First-principles data

Q: What does r²SCAN give for Bi4V2O11 [P21/c]?
A: The electron effective mass along b is 1.1 m₀, the electron mass 14° off the ab-plane normal is 1.4 m₀ and the electron effective mass along a direction 14° from [100] is 1.6 m₀.

Q: What does r²SCAN give for Ti<sub>3</sub>Mn<sub>2</sub>Pt [P4/mmm, no. 123]?
A: The median phonon energy weighted by contribution to the resistivity at 77 K is 12 meV.